Calculated properties

Task: estimate the MACE-MPA-0 (machine-learned potential) result for LaAuTe2 [Pnnm, orthorhombic] (remark: doubtful: it relaxed to a cell whose proportions differ from the given one's by over 8%).
Answer: unit cell volume 281.3 Å³, number of formula units Z 2 and volume per atom 35.17 Å³

Task: estimate the MS-PBEl result for AuSnSb [P3m1, trigonal].
Answer: unit cell volume 74.00 Å³, number of atoms in the cell 3 and volume per atom 24.67 Å³

Q: What does r2SCAN+U give for Ti2Nb4V4O11 [C2/m, monoclinic]?
A: The conventional cell volume is 463.7 Å³ and the number of atoms in the cell is 42.

Q: What does revTPSS give for V2CO [R3m]?
A: The unit-cell volume (hexagonal axes) is 108.2 Å³ and the number of atoms in the cell is 12.

Q: What does SevenNet-l3i5 (machine-learned potential) give for post-perovskite CaIrO3?
A: The unit cell volume (Z = 4) is 233.4 Å³.

Q: What does HSEsol give for Ba15AgSn8Te24 [P1, triclinic]?
A: The unit-cell volume is 1897 Å³ and the number of atoms in the cell is 48.

Q: What does GGA-PBE give for Ca2SnTiO6 [Pmm2, orthorhombic]?
A: The cell volume V (10 atoms) is 130.8 Å³ and the volume per atom is 13.08 Å³.

Task: estimate the PET-OMat-S (machine-learned potential) result for In2GaP3 [P3m1].
Answer: unit cell volume (Z = 1) 147.5 Å³ and volume per atom 24.58 Å³

Task: estimate the CHGNet 0.3.0 (machine-learned potential) result for AuCu3-type UPb3 (remark: not the ground state).
Answer: unit cell volume 116.9 Å³ and number of atoms in the cell 4

Q: What does rMS-RPBEl give for Hf2ZrN [Cmmm, orthorhombic]?
A: The volume of the conventional unit cell is 140.7 Å³ and the number of formula units Z is 2.

Task: estimate the r²SCAN result for Cs3PSeS2 [Cc, monoclinic].
Answer: cell volume V (Z = 4) 1003 Å³

Task: estimate the r²SCAN result for LaRh3B [Pm-3m].
Answer: conventional cell volume 77.20 Å³ and number of atoms in the cell 5

Task: estimate the BEEF-vdW result for C15 CsBi2.
Answer: cell volume V 985.4 Å³, number of formula units Z 8 and volume per atom 41.06 Å³

Task: estimate the r2SCAN+rVV10 result for Pb6Se2SBr6 [C2/m, monoclinic].
Answer: unit cell volume 965.8 Å³, number of formula units Z 2 and volume per atom 32.19 Å³

Q: What does GGA-PBEsol give for MoPt12 [Im-3]?
A: The unit-cell volume is 403.0 Å³ and the number of formula units Z is 2.

Q: What does r²SCAN give for Ta2MoAlN2 [P4/nmm, tetragonal]?
A: The unit cell volume (Z = 2) is 146.2 Å³ and the volume per atom is 12.19 Å³.

Task: estimate the rVV10 result for WZ GaAs.
Answer: cell volume 95.21 Å³ and number of atoms in the cell 4

Task: estimate the TM result for pyrochlore Bi2Sn2O7 [Fd-3m, cubic].
Answer: volume of the conventional unit cell 1212 Å³, number of atoms in the cell 88 and volume per atom 13.78 Å³

Q: What does GGA-PBEsol give for Mg3CTe [Pm-3m, cubic]?
A: The unit cell volume (5 atoms) is 88.62 Å³ and the volume per atom is 17.72 Å³.

Q: What does SevenNet-0 (machine-learned potential) give for MgZnO2 [R3m]?
A: The volume of the conventional unit cell (hexagonal axes) is 296.4 Å³ and the number of formula units Z is 6.

Q: What does rev-vdW-DF2 give for Li2AgPb [F-43m, cubic]?
A: The unit-cell volume is 311.3 Å³ and the number of formula units Z is 4.

Q: What does GGA-PBEsol give for Rb2MnBr4 [Fmmm, orthorhombic]?
A: The volume of the unit cell is 925.7 Å³, the number of atoms in the cell is 28 and the volume per atom is 33.06 Å³.

Q: What does r²SCAN give for Al2C [P21/c, monoclinic]?
A: The cell volume V (Z = 22) is 844.1 Å³.

Q: What does MACE-MPA-0 (machine-learned potential) give for Cs2MgH4 [I4/mmm, tetragonal]?
A: The unit cell volume (Z = 2) is 272.4 Å³ and the volume per atom is 19.46 Å³.